{"compound": "Fm-3m ZrO2 (111)/I-42d MgGeAs2 (100)", "method": "r2SCAN+rVV10", "work of separation [J/m²]": 0.876, "shortest distance across [Å]": 1.99, "interface dipole [eV]": -0.591}
{"compound": "In2NiYb", "space_group": "Cmcm", "method": "r2SCAN", "permittivity at 633 nm (ε1)": 2.4, "permittivity at 633 nm (ε2)": 18}
{"compound": "In5AgSe8", "space_group": "P-42m", "system": "point defect Se_In, Wyckoff site 4m, x = 0, y = 0.5, z = 0.25", "method": "r2SCAN+rVV10 with HSE06 band edges", "zero phonon line (hole capture at charge -1) [eV]": 0.75, "classical barrier to nonradiative capture (hole capture at charge -1) [eV]": 0.14}
{"compound": "Au2ScY2", "space_group": "P4/mbm", "method": "r2SCAN", "density [g/cm³]": 8.49}
{"compound": "I4/mmm RbAgO (101) covered by Pnnm Pd2B (101)", "method": "r2SCAN+rVV10 with HSE06 band edges", "remark": "this method failed a lab check: a barrier's change between two metals on one substrate", "electron barrier [eV]": 1.58, "hole barrier [eV]": 1.30}
{"compound": "Sr2Cu3O4Br2", "space_group": "I4/mmm", "system": "(112) surface, ending in Sr over CuO2Br2, from the bulk band edges", "method": "HSE06", "surface ionization energy [eV]": 4.66}
{"compound": "Y2ScNi9", "space_group": "R-3m", "method": "r2SCAN", "density of states within about 0.4 eV of the Fermi level [states/eV per atom]": 0.801, "spin polarisation near the Fermi level [%]": -29.27, "largest spin moment on one atom [μB]": 0.319}
{"compound": "CaC2O4", "space_group": "Pmna", "system": "(301) surface, ending in CaCO2 over CO2, from the bulk band edges", "method": "r2SCAN", "surface ionization energy [eV]": 6.87}
{"compound": "sapphire (alumina)", "system": "F_O–V_Al", "method": "r2SCAN", "remark": "v_Al can rearrange into a lower defect", "binding energy (positive if they attract) (F_O(+1) + v_Al(-1) → F_O–v_Al(0)) [eV]": 1.53, "binding energy (positive if they attract) (F_O(+1) + v_Al(-2) → F_O–v_Al(-1)) [eV]": 1.70, "binding energy (positive if they attract) (F_O(+1) + v_Al(-3) → F_O–v_Al(-2)) [eV]": 1.84}
{"compound": "Sn3ZnLa5", "space_group": "P63/mcm", "method": "r2SCAN", "field gradient Vzz (Zn) [×10²¹ V/m²]": -3.83, "field gradient's asymmetry (Zn)": 0.00, "quadrupole coupling size (Zn) [MHz]": 11.3, "highest NQR line (Zn) [MHz]": 3.39, "field gradient Vzz (Sn) [×10²¹ V/m²]": -6.78, "field gradient's asymmetry (Sn)": 0.66}
{"compound": "Ca3AsClBr2", "space_group": "P4/mmm", "method": "HSE06", "calculated smallest direct gap [eV]": 2.544}
{"compound": "Fe2Nb4N", "space_group": "Fd-3m", "method": "r2SCAN", "largest atomic moment [μB]": 2.53, "magnetisation [T]": 0.56, "size of the spin polarisation at Fermi level [%]": 49, "lead of parallel spins over the best other order [meV per magnetic atom]": 66}
{"compound": "Mg7Zn2", "space_group": "P-3m1", "method": "r2SCAN", "volume [Å³/atom]": 20.2}
{"compound": "CuCr3O8", "space_group": "C2/m", "method": "r2SCAN+U", "density [g/cm³]": 4.10}
{"compound": "InSb4S7", "space_group": "P-3m1", "method": "rev-vdW-DF2", "calculated band gap [eV]": 0.00}
{"compound": "Au3Sb", "space_group": "Pmmn", "method": "r2SCAN", "field gradient Vzz (Sb) [×10²¹ V/m²]": -8.53, "field gradient's asymmetry (Sb)": 0.29, "quadrupole coupling size (Sb) [MHz]": 112, "highest NQR line (Sb) [MHz]": 33.0}
{"compound": "Sc2S2Te", "space_group": "Immm", "system": "(010) face, 12.6 Å thick film", "method": "rev-vdW-DF2", "calculated band gap [eV]": 1.08}
{"compound": "AuNa2K3O2Te", "space_group": "P-4m2", "system": "+2% biaxial (001) strain at constant perpendicular cell length", "method": "HSE06", "calculated smallest direct gap [eV]": 2.846, "hole mass (harmonic mean over directions) [m_e]": 1.217, "energy relative to the unstrained cell [meV/atom]": 3.781, "mean in-plane stress, positive in tension [GPa]": 1.063}
{"compound": "wurtzite-derived Mg2SbN3", "method": "r2SCAN", "volume [Å³/atom]": 13.5}
{"compound": "ZrTaV10", "space_group": "C2/m", "method": "r2SCAN+SOC", "calculated band gap [eV]": 0.00}
{"compound": "Li3H3I2ClBr3", "space_group": "Cm", "method": "DD-RSH-CAM+SOC", "calculated band gap [eV]": 6.24}
{"compound": "Mg2CaI6", "space_group": "C2/m", "method": "r2SCAN+rVV10", "energy above hull [meV/atom]": 11, "cohesive energy [eV/atom]": 3.04, "density [g/cm³]": 4.31, "formation energy with spin-orbit coupling [eV/atom]": -1.401}
{"compound": "In3MgBa", "space_group": "I-4m2", "system": "+1% equibiaxial strain in (001)", "method": "HSE06", "remark": "without LO-TO splitting", "highest zone-center phonon [cm-1]": 188}
{"compound": "LaThRu2As2O2", "space_group": "P4mm", "method": "r2SCAN", "volume [Å³/atom]": 17.4}
{"compound": "Au8La2Ca", "space_group": "C2/m", "method": "r2SCAN", "field gradient Vzz (Ca) [×10²¹ V/m²]": 1.97, "field gradient's asymmetry (Ca)": 0.74, "quadrupole coupling size (Ca) [MHz]": 1.94, "highest NQR line (Ca) [MHz]": 0.393, "field gradient Vzz (La) [×10²¹ V/m²]": 7.56, "field gradient's asymmetry (La)": 0.33}
{"compound": "tungsten bronze Nb5YK2O15", "method": "r2SCAN shifted to the HSE06 gap", "refractive index at 589 nm (across c)": 2.28, "refractive index at 589 nm (along c)": 2.31}
{"compound": "Al4GaRhY", "space_group": "P4/mmm", "method": "r2SCAN", "interband ε2 (3 eV)": 17, "interband ε2 (5 eV)": 11}
{"compound": "LaInO3 (lanthanum indate)", "space_group": "P63/mmc", "system": "-1.2% equibiaxial strain in (0001)", "method": "PBEsol", "remark": "without LO-TO splitting", "highest zone-center phonon [cm-1]": 612}
{"compound": "La6InAl", "space_group": "P4/mmm", "method": "r2SCAN", "resistivity times mean free path along worst axis [×10⁻¹⁶ Ω m²]": 14.6, "spin polarisation of current [%]": 1}
{"compound": "LaCaAsSe", "space_group": "R3m", "system": "(11-20) face, 10.7 Å thick film", "method": "BEEF-vdW", "remark": "doubtful: it includes the strain energy of another functional's geometry", "surface energy [J/m2]": 1.00}
{"compound": "MgSr3GeN4", "space_group": "Pnna", "system": "calculated at 300 K", "method": "r2SCAN", "lattice thermal conductivity within one 100 nm grain (a) [W/(m K)]": 2.6, "lattice thermal conductivity within one 100 nm grain (b) [W/(m K)]": 3.0, "lattice thermal conductivity within one 100 nm grain (c) [W/(m K)]": 2.2}
{"compound": "C10H14O3", "space_group": "P21", "method": "HSE06", "calculated least direct gap [eV]": 4.60, "calculated band gap with spin-orbit coupling [eV]": 4.60}